Calculated properties

r2SCAN predicts that delta-TaON (for T = 300 K) has a median speed (heat carriers along the worst direction) of 2.1 km/s and a median lifetime (heat carriers along the worst direction) of 73 ps. r2SCAN gives orthorhombic CaH4C4O6 (C2221, no. 20) (for T = 300 K) a median speed (heat carriers) of 2.6 km/s.